First-principles data

PET-OMat-S (machine-learned potential) run on Mg2Ni2Ga3 (space group C2/m) finished: unit cell volume (14 atoms) = 219.7 Å³
r²SCAN+rVV10 run on Mg2Sc3S5 (space group I4/mmm, #139) finished: unit cell volume (20 atoms) = 350.8 Å³, volume per atom = 17.54 Å³
r²SCAN+U run on rutile-type CrO2 finished: unit cell volume = 56.88 Å³, number of formula units Z = 2
DFT (PBEsol) run on TiW3Co8 (space group P-4m2, #115) finished: unit cell volume (12 atoms) = 140.6 Å³, volume per atom = 11.72 Å³
DFT-LDA run on Mg2Ag3In3 (space group P-6m2, #187) finished: unit cell volume = 151.8 Å³, number of formula units Z = 1, volume per atom = 18.97 Å³
DFT (r2SCAN) run on Lu2Al3C3N (space group P63/mmc) finished: unit cell volume = 222.5 Å³, number of atoms in the cell = 18, volume per atom = 12.36 Å³
hybrid DFT (HSE06) run on stannite CuZn2InS4 (space group I-42m) finished: unit cell volume = 331.7 Å³, number of atoms in the cell = 16
DFT (r2SCAN) run on BiO2 (space group P4_2/mnm, #136) finished: unit cell volume (6 atoms) = 91.98 Å³